Simulation summary

According to r2SCAN+rVV10, monoclinic La$_4$SiAs$_2$S (P2/m) has a calculated VBM–CBM gap of 0.0 eV.
At the r²SCAN level, Pt2InGe (Pmmn) shows a 4s-projected electron count per Ge site in the occupied bands of 1.5, a barycentre of the filled part of the Ge 4s band referenced to the Fermi energy of -9.23 eV, a 4p-projected electron count per Ge site in the occupied bands of 2.6 and a barycentre of the filled part of the Ge 4p band referenced to the Fermi energy of -4.41 eV.
According to PBE0, a nearest-neighbor In$_\text{Sn}$–N$_\text{O}$ pair in tetragonal rutile tin dioxide has an ε(3+/1-) − E$_v$ of 1.85 eV.
According to r2SCAN+U, orthorhombic MgFeF$_4$ (Cmmm) has a phonon cut-off frequency ν$_{max}$ of 601 cm-1, a highest zone-center longitudinal optical phonon frequency of 601 cm-1, a mean vibrational frequency of 288 cm-1, a Θ$_D$ from the first moment of the phonon DOS of 553 K, a largest gap in the phonon spectrum of 0 cm-1 and an E$_{ZPE}$ of 53.6 meV per atom.
According to HSE, monoclinic Ag$_2$CuNiF$_6$ (P2$_1$/c) has a calculated smallest direct gap of 3.83 eV.
At the r²SCAN level, orthorhombic Na$_2$SrOsO$_5$ (Immm) shows an electron effective mass m* of 1.10 m_e.
At the r2SCAN+rVV10 level, P63/mmc Os(10-10) on P4/nmm SnO(001) (remark: this method failed a lab check: work of separation) shows a work of separation per unit area of 2.09 J m⁻².
At the r2SCAN with HSE06 band edges level, dysprosium on an aluminum arsenide (110) substrate (remark: this method failed a lab check: a barrier's change between two contacts on one III–V crystal; this method failed a lab check: a barrier's change between two nitrides or other such compounds on Si or Ge; 4f levels left out) shows an n-SBH of 0.81 eV and a p-SBH of 1.18 eV.
At the r2SCAN + spin-orbit coupling level, electron carriers in cubic TlPd$_3$O$_4$ (Fm$\bar{3}$m) (remark: The undoped crystal's own electrons and holes change the coefficient by 10 μV/K or more up to 10¹⁸ per cm³ at 900 K, and the second set's often at heavier doping and lower temperature too. Those values hang on the gap, and on giving electrons and holes the same relaxation time. r2SCAN usually makes a gap too narrow. HSE06 gives these bands a gap of 1.96 eV) shows a S (300 K, doping 1e+18 cm⁻³) of -468 μV K⁻¹, a S (300 K, doping 1e+19 cm⁻³) of -276 μV K⁻¹, a S (300 K, doping 1e+20 cm⁻³) of -128 μV K⁻¹ and a S (300 K, doping 1e+21 cm⁻³) of -111 μV K⁻¹.
According to r²SCAN, the tetragonal LaCuAl$_3$ (112) surface (I4mm) (outermost layer Al, subsurface LaAl$_2$) has a workfunction of 4.0 eV.
According to MACE-MPA-0 (machine-learned potential), tetragonal NbCoGe (P4/nmm) has a cell volume per atom of 14 Å3/atom.
According to HSE, orthorhombic K$_2$TiF$_5$ (Pnma) has a calculated smallest direct gap of 3.25 eV.